{"compound": "La2Fe3B5", "space_group": "#5", "method": "r²SCAN", "mean Bader atomic volume of lanthanum [Å3]": 21.1, "mean Bader atomic volume of iron [Å3]": 11.8, "mean Bader atomic volume of boron [Å3]": 10.5}
{"compound": "HfRh2Al5", "space_group": "I4/mmm", "method": "r²SCAN", "mean Bader atomic volume of hafnium [Å3]": 17.2, "mean Bader atomic volume of rhodium [Å3]": 24.1, "mean Bader atomic volume of aluminum [Å3]": 11.4}
{"compound": "Ca2InSn2", "space_group": "#127", "method": "r²SCAN", "mean Bader atomic volume of calcium [Å3]": 15.8, "mean Bader atomic volume of indium [Å3]": 35.3, "mean Bader atomic volume of tin [Å3]": 38.2}
{"compound": "Rh6Zn5B", "space_group": "#71", "method": "r²SCAN", "mean Bader atomic volume of rhodium [Å3]": 15.5, "mean Bader atomic volume of zinc [Å3]": 10.4, "mean Bader atomic volume of boron [Å3]": 8.2}
{"compound": "zirconium molybdate phosphate (Zr2MoO4(PO4)2)", "space_group": "#60", "method": "r²SCAN", "mean Bader atomic volume of zirconium [Å3]": 10.2, "mean Bader atomic volume of molybdenum [Å3]": 11.6, "mean Bader atomic volume of phosphorus [Å3]": 2.8, "mean Bader atomic volume of oxygen [Å3]": 17.9}
{"compound": "SrUZrS6", "space_group": "#163", "method": "r²SCAN+rVV10", "mean Bader atomic volume of strontium [Å3]": 19.7, "mean Bader atomic volume of uranium [Å3]": 17.3, "mean Bader atomic volume of zirconium [Å3]": 12.5, "mean Bader atomic volume of sulfur [Å3]": 31.3}
{"compound": "LaMgPdSi2", "space_group": "#119", "method": "r²SCAN", "mean Bader atomic volume of lanthanum [Å3]": 21.8, "mean Bader atomic volume of magnesium [Å3]": 5.8, "mean Bader atomic volume of palladium [Å3]": 23.1, "mean Bader atomic volume of silicon [Å3]": 22.9}
{"compound": "RbNpVO6", "space_group": "#5", "method": "r²SCAN+U", "mean Bader atomic volume of rubidium [Å3]": 27.8, "mean Bader atomic volume of neptunium [Å3]": 15.5, "mean Bader atomic volume of vanadium [Å3]": 7.5, "mean Bader atomic volume of oxygen [Å3]": 18.1}
{"compound": "TlGdP2S6", "space_group": "#4", "method": "r²SCAN+rVV10", "mean Bader atomic volume of thallium [Å3]": 28.9, "mean Bader atomic volume of gadolinium [Å3]": 16.8, "mean Bader atomic volume of phosphorus [Å3]": 10.7, "mean Bader atomic volume of sulfur [Å3]": 27.7}
{"compound": "Pt2InTe3", "space_group": "P-3m1", "method": "r²SCAN+rVV10", "mean Bader atomic volume of platinum [Å3]": 22.2, "mean Bader atomic volume of indium [Å3]": 22.1, "mean Bader atomic volume of tellurium [Å3]": 27.4}
{"compound": "La2Pd6Si", "space_group": "#71", "method": "r²SCAN", "mean Bader atomic volume of lanthanum [Å3]": 19.8, "mean Bader atomic volume of palladium [Å3]": 19.7, "mean Bader atomic volume of silicon [Å3]": 11.6}
{"compound": "KLiCeS3", "space_group": "P21/m", "method": "r²SCAN+rVV10", "mean Bader atomic volume of potassium [Å3]": 21.7, "mean Bader atomic volume of lithium [Å3]": 3.4, "mean Bader atomic volume of cerium [Å3]": 18.6, "mean Bader atomic volume of sulfur [Å3]": 35.0}
{"compound": "CuCd2NpO6", "space_group": "#12", "method": "r²SCAN+U", "mean Bader atomic volume of copper [Å3]": 10.4, "mean Bader atomic volume of cadmium [Å3]": 15.0, "mean Bader atomic volume of neptunium [Å3]": 13.9, "mean Bader atomic volume of oxygen [Å3]": 12.8}
{"compound": "RaSrCo2O6", "space_group": "#38", "method": "r²SCAN+U", "mean Bader atomic volume of radium [Å3]": 24.2, "mean Bader atomic volume of strontium [Å3]": 17.8, "mean Bader atomic volume of cobalt [Å3]": 6.5, "mean Bader atomic volume of oxygen [Å3]": 12.6}
{"compound": "Sc4Ru2GaSn", "space_group": "#166", "method": "r²SCAN", "mean Bader atomic volume of scandium [Å3]": 10.9, "mean Bader atomic volume of ruthenium [Å3]": 26.6, "mean Bader atomic volume of gallium [Å3]": 22.0, "mean Bader atomic volume of tin [Å3]": 26.6}
{"compound": "Bi2SbS4Br", "space_group": "#12", "method": "r²SCAN+rVV10", "mean Bader atomic volume of bismuth [Å3]": 21.8, "mean Bader atomic volume of antimony [Å3]": 20.1, "mean Bader atomic volume of sulfur [Å3]": 25.3, "mean Bader atomic volume of bromine [Å3]": 31.4}
{"compound": "NaTl4Cl5", "space_group": "#12", "method": "r²SCAN+rVV10", "mean Bader atomic volume of sodium [Å3]": 9.4, "mean Bader atomic volume of thallium [Å3]": 31.3, "mean Bader atomic volume of chlorine [Å3]": 32.2}
{"compound": "La5Si2P2", "space_group": "#64", "method": "r²SCAN+rVV10", "mean Bader atomic volume of lanthanum [Å3]": 23.9, "mean Bader atomic volume of silicon [Å3]": 29.2, "mean Bader atomic volume of phosphorus [Å3]": 31.3}
{"compound": "Sr8Pd2Ga", "space_group": "#8", "method": "r²SCAN", "mean Bader atomic volume of strontium [Å3]": 31.9, "mean Bader atomic volume of palladium [Å3]": 59.9, "mean Bader atomic volume of gallium [Å3]": 63.2}
{"compound": "Ba3Ca3Cr2N8", "space_group": "#19", "method": "r²SCAN", "mean Bader atomic volume of barium [Å3]": 24.7, "mean Bader atomic volume of calcium [Å3]": 13.0, "mean Bader atomic volume of chromium [Å3]": 7.6, "mean Bader atomic volume of nitrogen [Å3]": 17.6}
{"compound": "C13H14Br2", "space_group": "#2", "method": "r²SCAN+rVV10", "mean Bader atomic volume of carbon [Å3]": 9.8, "mean Bader atomic volume of hydrogen [Å3]": 6.9, "mean Bader atomic volume of bromine [Å3]": 36.4}
{"compound": "CuOsBr6", "space_group": "#12", "method": "r²SCAN+U+rVV10", "mean Bader atomic volume of copper [Å3]": 12.7, "mean Bader atomic volume of osmium [Å3]": 15.5, "mean Bader atomic volume of bromine [Å3]": 31.2}
{"compound": "BaY2Zn3", "space_group": "#123", "method": "r²SCAN", "mean Bader atomic volume of barium [Å3]": 29.4, "mean Bader atomic volume of yttrium [Å3]": 18.0, "mean Bader atomic volume of zinc [Å3]": 29.5}
{"compound": "Zr2IrCu", "space_group": "Pmc21", "method": "r²SCAN", "mean Bader atomic volume of zirconium [Å3]": 14.4, "mean Bader atomic volume of iridium [Å3]": 25.4, "mean Bader atomic volume of copper [Å3]": 18.3}
{"compound": "YRhTeO6", "space_group": "P-31c", "method": "r²SCAN", "mean Bader atomic volume of yttrium [Å3]": 12.9, "mean Bader atomic volume of rhodium [Å3]": 11.9, "mean Bader atomic volume of tellurium [Å3]": 8.6, "mean Bader atomic volume of oxygen [Å3]": 13.2}
{"compound": "LiTlSrF6", "space_group": "#149", "method": "r²SCAN", "mean Bader atomic volume of lithium [Å3]": 3.0, "mean Bader atomic volume of thallium [Å3]": 15.0, "mean Bader atomic volume of strontium [Å3]": 17.8, "mean Bader atomic volume of fluorine [Å3]": 16.6}
{"compound": "La2NS", "space_group": "#166", "method": "r²SCAN", "mean Bader atomic volume of lanthanum [Å3]": 21.4, "mean Bader atomic volume of nitrogen [Å3]": 17.6, "mean Bader atomic volume of sulfur [Å3]": 27.1}
{"compound": "KNa2AcBr6", "space_group": "#146", "method": "r²SCAN+rVV10", "mean Bader atomic volume of potassium [Å3]": 22.1, "mean Bader atomic volume of sodium [Å3]": 9.6, "mean Bader atomic volume of actinium [Å3]": 26.3, "mean Bader atomic volume of bromine [Å3]": 44.6}
{"compound": "Cs2UI4Cl2", "space_group": "#12", "method": "r²SCAN+U", "mean Bader atomic volume of cesium [Å3]": 41.9, "mean Bader atomic volume of uranium [Å3]": 20.9, "mean Bader atomic volume of iodine [Å3]": 53.7, "mean Bader atomic volume of chlorine [Å3]": 36.3}
{"compound": "Y4FeAl", "space_group": "#12", "method": "r²SCAN", "mean Bader atomic volume of yttrium [Å3]": 21.5, "mean Bader atomic volume of iron [Å3]": 28.1, "mean Bader atomic volume of aluminum [Å3]": 43.5}
{"compound": "La5Pd6In11", "space_group": "Cmmm", "method": "r²SCAN", "mean Bader atomic volume of lanthanum [Å3]": 23.5, "mean Bader atomic volume of palladium [Å3]": 22.8, "mean Bader atomic volume of indium [Å3]": 24.1}
{"compound": "Rb2TiBr5Cl", "space_group": "#107", "method": "r²SCAN+rVV10", "mean Bader atomic volume of rubidium [Å3]": 27.8, "mean Bader atomic volume of titanium [Å3]": 8.9, "mean Bader atomic volume of bromine [Å3]": 35.7, "mean Bader atomic volume of chlorine [Å3]": 31.5}